{"compound": "Hf4PdAl", "space_group": "I422", "method": "rVV10", "enthalpy of formation [eV/atom]": -0.33}
{"compound": "Al3BC", "space_group": "P6_3/mmc", "method": "r²SCAN", "enthalpy of formation [eV/atom]": -0.19}
{"compound": "rock-salt barium telluride", "space_group": "Fm-3m", "method": "r2SCAN+rVV10", "enthalpy of formation [eV/atom]": -2.11, "measured": "formation enthalpy = -269.6 kJ/mol"}
{"compound": "Tl2Ba2CuO6", "space_group": "I4/mmm", "method": "r2SCAN+U", "enthalpy of formation [eV/atom]": -1.67}